{"compound": "SC16 GaAs", "space_group": "Pa-3", "system": "+0.8% biaxial strain parallel to (001)", "method": "DFT (PBEsol)", "E(ε) − E(0) [meV/atom]": 1.046, "average in-plane stress (tensile positive) [GPa]": 1.046}